Simulation summary

## magnesium phosphide (Mg₃P₂) (space group Pn3̄m, No. 224)
PBE+rVV10L results
unit cell volume: 216.5 Å³
number of atoms in the cell: 10

## PaIrAl (space group P-62m)
DFT-r2SCAN results
unit cell volume: 173.2 Å³
number of formula units Z: 3

## GeMg₄N₄ (space group P1̄, No. 2)
DFT-r2SCAN results
unit cell volume (18 atoms): 207.4 Å³

## BaAg2SiSe2Te2 (space group C2)
PET-OMat-S (machine-learned potential) results
unit cell volume: 484.2 Å³
number of formula units Z: 2
volume per atom: 30.26 Å³

## K2Ir3Ge2As (space group Cmcm)
DFT-r2SCAN results
unit cell volume (Z = 4): 723.5 Å³

## Al₄GaN₈Sc₃ (space group Cm, No. 8)
DFT-PBEsol results
unit cell volume: 379.0 Å³
number of formula units Z: 2
volume per atom: 11.84 Å³

## AgBa₂ (space group I4/mcm, No. 140)
PET-OMat-S (machine-learned potential) results
unit cell volume: 533.0 Å³
number of atoms in the cell: 12

## GePdPt₃Si₃ (space group Pm, No. 6)
DFT-PBE results
volume of the conventional unit cell: 125.4 Å³
number of formula units Z: 1

## MgAl2ZrO6 (space group R32)
DFT (LDA) results
volume of the unit cell (hexagonal axes): 275.0 Å³
number of formula units Z: 3

## Sr2CN2H2 (space group P-3m1)
rSCAN results
conventional cell volume: 118.1 Å³
number of atoms in the cell: 7
volume per atom: 16.88 Å³

## Ba₃Fe₂RuSe₉ (space group P3̄m1, No. 164)
DFT-PBEsol results
volume of the conventional unit cell: 352.8 Å³
number of atoms in the cell: 15
volume per atom: 23.52 Å³

## KMgSb (space group P4/nmm, No. 129)
DFT-PBE results
cell volume (6 atoms): 195.0 Å³

## C₆PbSi₅ (space group P3m1, No. 156)
GFN1-xTB (tight binding) results
cell volume V (12 atoms): 145.8 Å³

## Cu3AsS4 (space group P-43m)
DFT-PBEsol results
conventional cell volume (8 atoms): 144.2 Å³
volume per atom: 18.03 Å³

## Nb₃NiO₈ (space group Cm, No. 8)
DFT-HSE06 results
volume of the conventional unit cell (Z = 2): 311.3 Å³

## bcc titanium
DFT-PBE results
remark: doubtful
volume of the unit cell: 34.55 Å³
number of atoms in the cell: 2
volume per atom: 17.27 Å³

## Ba3Ni2O5 (space group Cmce)
r²SCAN+U results
cell volume (Z = 8): 1405 Å³

## Cr₂LiO₆Y (space group Pmn2₁, No. 31)
PBE+U results
unit cell volume: 207.6 Å³
number of atoms in the cell: 20

## Na₂Rh (space group Fm3̄m, No. 225)
DFT-r2SCAN results
volume of the unit cell (12 atoms): 309.2 Å³

## La₃MgO (space group Pm3̄m, No. 221)
DFT-r2SCAN results
conventional cell volume (5 atoms): 134.5 Å³
volume per atom: 26.91 Å³

## rock-salt rubidium chloride
PET-OMAD-S (machine-learned potential) results
unit-cell volume: 280.1 Å³
number of formula units Z: 4

## Bi₂Cs₄CuK (space group R3̄m, No. 166)
DFT-HSE06 results
unit-cell volume (hexagonal axes): 1121 Å³
number of formula units Z: 3

## Ga₂Sb₄SiZn (space group Pmn2₁, No. 31)
HSE06+D3 results
cell volume: 431.2 Å³
number of atoms in the cell: 16

## Be₈Ge₇P₁₆Ru (space group P4̄, No. 81)
r²SCANh results
cell volume: 553.3 Å³
number of atoms in the cell: 32